Calculated properties

At the PBEsol level, SnCu₂SbBi₂ in Cm shows a wavenumber of the lowest-lying optical phonon at the Brillouin zone centre (negative if imaginary) of 45.03 cm^-1.

At the r²SCAN level, CeZr₂N₄ (cerium zirconium nitride) in R-3m shows a mean atomic volume of 13.2 Å³/atom.

At the r²SCAN+rVV10 level, SnK₂SeS in P2₁/m shows a 3p orbital population per K atom (occupied states) of 6.0, an occupied K 3p band center relative to the valence band maximum of -13.63 eV, a 5s orbital population per Sn atom (occupied states) of 1.6, an occupied Sn 5s band center relative to the valence band maximum of -5.94 eV, a 5p orbital population per Sn atom (occupied states) of 2.2 and a 4p orbital population per Se atom (occupied states) of 4.7.

At the r²SCAN level, the W-Ni-Pt compound WNiPt₃ in C2/c shows a Re ε_r at 633 nm wavelength of 6.1 and an imaginary part of the dielectric constant at a wavelength of 633 nm of 38.

According to r²SCAN+rVV10, K2SnSe3 in P-1 has a bulk modulus B_0 of 17 GPa.

At the r²SCAN+rVV10 level, CsLiPb₂Br₆ (cesium lithium lead bromide) in R3 shows an energy above the hull (EAH) of 85 meV per atom, a crystal binding energy relative to isolated atoms of 3.09 eV per atom, a mass per unit volume of 4.86 g/cm³ and a formation energy with SOC of -1.282 eV per atom.

According to r²SCAN, Ni₄La₂Ge₃Sb in P-4m2 has a plasma frequency of 3.97 eV, a root-mean-square Fermi velocity of 4.30 ×10⁵ m/s, a ρ·λ of 14.0 ×10⁻¹⁶ Ω m², a lowest plasma frequency ω_p of 2.84 eV, a largest principal plasma frequency of 4.44 eV and a ρλ product along the best axis of 11.4 ×10⁻¹⁶ Ω m².

At the HSE06 with spin–orbit coupling level, holes in Mg₂Al₂Se₅ (magnesium aluminum selenide) in P-3m1 shows a largest ratio of power factor to scattering time at 300 K of 5.6 ×10¹⁰ W/(m K² s), a largest ratio of power factor to scattering time at 600 K of 17 ×10¹⁰ W/(m K² s) and a largest ratio of power factor to scattering time at 900 K of 30 ×10¹⁰ W/(m K² s).